{"formula": "Mn5Si3-type Y5Si3", "xc": "r²SCAN", "ħω_max [meV]": 36}
{"formula": "CdNi2TeO6", "sg": "R3", "xc": "r²SCAN+U", "m_h* (ab plane) [m₀]": 4.8, "m*_h,∥c [m₀]": 11}
{"formula": "interface between Pt2Ga3 and ZnO(10-10)", "xc": "r²SCAN", "interfacial energy per unit area (γ_int) [J/m^2]": 0.87}
{"formula": "NaMgP", "sg": "P4/nmm", "xc": "r²SCAN", "hull distance [meV per atom]": 5, "E_coh per atom [eV/atom]": 2.82, "calculated density [g/cm^3]": 2.04}
{"formula": "LaPtAs", "sg": "P-6m2", "xc": "vdW-DF2", "ΔE_f [eV/atom]": -1.27}
{"formula": "LaHfSbO6", "sg": "P312", "xc": "PET-MAD-S 1.6 (machine-learned potential)", "bulk modulus B [GPa]": 134}
{"formula": "Sn2GeS4", "sg": "P21/c", "xc": "r²SCAN+rVV10", "conduction-band effective mass [m₀]": 0.57}
{"formula": "Ag2GaSnSe4", "sg": "I-4", "xc": "r²SCAN+rVV10", "Bader volume averaged over Ag sites [Å³]": 23.9, "Bader volume averaged over Ga sites [Å³]": 15.1, "Bader volume averaged over Sn sites [Å³]": 25.9, "Bader volume averaged over Se sites [Å³]": 31.8}